Computed values

At the r²SCAN level, hexagonal YNb$_{6}$Sn$_{6}$ [P6/mmm] shows an ε$_{2}$^inter(0.5 eV) of 62, an ε$_{2}$^inter(0.75 eV) of 53, an ε$_{2}$^inter(1 eV) of 37, an ε$_{2}$^inter(1.25 eV) of 35, an ε$_{2}$^inter(1.5 eV) of 29 and an ε$_{2}$^inter(2 eV) of 19.
According to r²SCAN, Mg3NbPt4 [P4/mmm] has an ε$_{2}$^inter(0.5 eV) of 61, an ε$_{2}$^inter(0.75 eV) of 43, an ε$_{2}$^inter(1 eV) of 39, an ε$_{2}$^inter(1.25 eV) of 43, an ε$_{2}$^inter(1.5 eV) of 29 and an ε$_{2}$^inter(2 eV) of 17.
According to r²SCAN, tetragonal Ti$_{4}$MoC$_{4}$ [I4/m] has an ε$_{2}$^inter(0.5 eV) of 61, an ε$_{2}$^inter(0.75 eV) of 41, an ε$_{2}$^inter(1 eV) of 23, an ε$_{2}$^inter(1.25 eV) of 18, an ε$_{2}$^inter(1.5 eV) of 17 and an ε$_{2}$^inter(2 eV) of 17.
At the r²SCAN level, tetragonal Pd$_{2}$Ag$_{2}$Zn [I4/mmm] shows an ε$_{2}$^inter(3 eV) of 7.9 and an ε$_{2}$^inter(5 eV) of 4.6.
According to r²SCAN, SrNi4Si6 [I-42m] has an ε$_{2}$^inter(3 eV) of 19 and an ε$_{2}$^inter(5 eV) of 9.5.
At the r²SCAN level, orthorhombic LiCa$_{2}$Si$_{3}$ [Pnnm] shows an ε$_{2}$^inter(0.5 eV) of 7.7, an ε$_{2}$^inter(0.75 eV) of 3.5, an ε$_{2}$^inter(1 eV) of 2.9, an ε$_{2}$^inter(1.25 eV) of 6.3, an ε$_{2}$^inter(1.5 eV) of 11 and an ε$_{2}$^inter(2 eV) of 13.
At the r²SCAN level, orthorhombic FeCo$_{4}$Zn [Cmmm] shows an ε$_{2}$^inter(0.5 eV) of 44, an ε$_{2}$^inter(0.75 eV) of 28, an ε$_{2}$^inter(1 eV) of 28, an ε$_{2}$^inter(1.25 eV) of 19, an ε$_{2}$^inter(1.5 eV) of 19 and an ε$_{2}$^inter(2 eV) of 19.
According to r²SCAN, Ca2Ir2Zn3Al [Cm] has an ε$_{2}$^inter(3 eV) of 8.5 and an ε$_{2}$^inter(5 eV) of 3.9.
At the r²SCAN level, SrMg3Cu [Pm-3m] shows an ε$_{2}$^inter(3 eV) of 8.1 and an ε$_{2}$^inter(5 eV) of 2.4.
At the r²SCAN level, orthorhombic BaPd$_{3}$Ge [Imma] shows an ε$_{2}$^inter(3 eV) of 9.7 and an ε$_{2}$^inter(5 eV) of 4.6.
According to r²SCAN, orthorhombic YRhGe$_{2}$ [Immm] has an ε$_{2}$^inter(3 eV) of 13 and an ε$_{2}$^inter(5 eV) of 9.9.
According to r²SCAN, SrY2InO [P4/mmm] has an ε$_{2}$^inter(3 eV) of 8.9 and an ε$_{2}$^inter(5 eV) of 4.9.
At the r²SCAN level, monoclinic Ba$_{2}$Ni$_{4}$CuSi$_{4}$ [C2/m] shows an ε$_{2}$^inter(3 eV) of 7.9 and an ε$_{2}$^inter(5 eV) of 6.7.
At the r²SCAN level, hexagonal LaRu$_{3}$Ga$_{2}$ [P6/mmm] shows an ε$_{2}$^inter(0.5 eV) of 57, an ε$_{2}$^inter(0.75 eV) of 72, an ε$_{2}$^inter(1 eV) of 53, an ε$_{2}$^inter(1.25 eV) of 34, an ε$_{2}$^inter(1.5 eV) of 17 and an ε$_{2}$^inter(2 eV) of 15.
According to r²SCAN, cubic CoRhGaAl [F-43m] has an ε$_{2}$^inter(3 eV) of 9.8 and an ε$_{2}$^inter(5 eV) of 6.5.
At the r²SCAN level, rhombohedral ordered Zr$_{0.75}$Ti$_{0.25}$Sb [R3] shows an ε$_{2}$^inter(0.5 eV) of 25, an ε$_{2}$^inter(0.75 eV) of 18, an ε$_{2}$^inter(1 eV) of 20, an ε$_{2}$^inter(1.25 eV) of 21, an ε$_{2}$^inter(1.5 eV) of 20 and an ε$_{2}$^inter(2 eV) of 18.
According to r²SCAN, hexagonal CaNi$_{2}$Zn$_{9}$ [P6/mmm] has an ε$_{2}$^inter(3 eV) of 15 and an ε$_{2}$^inter(5 eV) of 5.7.
At the r²SCAN level, tetragonal ScCr$_{2}$Al$_{4}$ [I4/mmm] shows an ε$_{2}$^inter(3 eV) of 18 and an ε$_{2}$^inter(5 eV) of 11.
According to r²SCAN, cubic RhInSb [F-43m] has an ε$_{2}$^inter(3 eV) of 8.4 and an ε$_{2}$^inter(5 eV) of 10.
At the r²SCAN level, hexagonal Mg$_{3}$IrAl$_{3}$Ge$_{2}$ [P-62m] shows an ε$_{2}$^inter(3 eV) of 20 and an ε$_{2}$^inter(5 eV) of 9.0.
According to r²SCAN, tetragonal Sc$_{2}$CuAl [P4/mmm] has an ε$_{2}$^inter(0.5 eV) of 28, an ε$_{2}$^inter(0.75 eV) of 24, an ε$_{2}$^inter(1 eV) of 19, an ε$_{2}$^inter(1.25 eV) of 20, an ε$_{2}$^inter(1.5 eV) of 21 and an ε$_{2}$^inter(2 eV) of 20.
According to r²SCAN, orthorhombic VRhB$_{3}$ [Cmcm] has an ε$_{2}$^inter(3 eV) of 17 and an ε$_{2}$^inter(5 eV) of 9.3.
At the r²SCAN level, orthorhombic Mo$_{2}$IrB$_{2}$ [Pnnm] shows an ε$_{2}$^inter(3 eV) of 18 and an ε$_{2}$^inter(5 eV) of 14.
According to r²SCAN, Ca2Ag4Ga3Sn [P-4m2] has an ε$_{2}$^inter(3 eV) of 7.2 and an ε$_{2}$^inter(5 eV) of 5.1.
According to r²SCAN, orthorhombic Zr$_{3}$ZnC [Cmmm] has an ε$_{2}$^inter(0.5 eV) of 41, an ε$_{2}$^inter(0.75 eV) of 32, an ε$_{2}$^inter(1 eV) of 26, an ε$_{2}$^inter(1.25 eV) of 26, an ε$_{2}$^inter(1.5 eV) of 26 and an ε$_{2}$^inter(2 eV) of 18.
According to r²SCAN, orthorhombic PtTe [Cmcm] has an ε$_{2}$^inter(0.5 eV) of 48, an ε$_{2}$^inter(0.75 eV) of 37, an ε$_{2}$^inter(1 eV) of 24, an ε$_{2}$^inter(1.25 eV) of 19, an ε$_{2}$^inter(1.5 eV) of 17 and an ε$_{2}$^inter(2 eV) of 12.
According to r2SCAN+rVV10, La6Sb2TeS3 [C2/m] has an ε$_{2}$^inter(0.5 eV) of 42, an ε$_{2}$^inter(0.75 eV) of 32, an ε$_{2}$^inter(1 eV) of 10, an ε$_{2}$^inter(1.25 eV) of 4.9, an ε$_{2}$^inter(1.5 eV) of 3.6 and an ε$_{2}$^inter(2 eV) of 4.5.
According to r²SCAN, Sc5Al [P4/mmm] has an ε$_{2}$^inter(3 eV) of 11 and an ε$_{2}$^inter(5 eV) of 3.7.
According to r²SCAN, HfTaGa [Fmmm] has an ε$_{2}$^inter(0.5 eV) of 49, an ε$_{2}$^inter(0.75 eV) of 34, an ε$_{2}$^inter(1 eV) of 31, an ε$_{2}$^inter(1.25 eV) of 26, an ε$_{2}$^inter(1.5 eV) of 24 and an ε$_{2}$^inter(2 eV) of 18.
At the r²SCAN level, rhombohedral Y$_{3}$Pd$_{8}$Au [R3m] shows an ε$_{2}$^inter(3 eV) of 12 and an ε$_{2}$^inter(5 eV) of 7.3.
At the r2SCAN+rVV10 level, tetragonal Li$_{3}$Ba$_{2}$MgBi$_{4}$ [P-4m2] shows an ε$_{2}$^inter(0.5 eV) of 0.12, an ε$_{2}$^inter(0.75 eV) of 0.12, an ε$_{2}$^inter(1 eV) of 0.60, an ε$_{2}$^inter(1.25 eV) of 0.99, an ε$_{2}$^inter(1.5 eV) of 1.9 and an ε$_{2}$^inter(2 eV) of 3.5.
According to r²SCAN, La2Ni3Ga [Fmmm] has an ε$_{2}$^inter(0.5 eV) of 87, an ε$_{2}$^inter(0.75 eV) of 50, an ε$_{2}$^inter(1 eV) of 34, an ε$_{2}$^inter(1.25 eV) of 34, an ε$_{2}$^inter(1.5 eV) of 32 and an ε$_{2}$^inter(2 eV) of 21.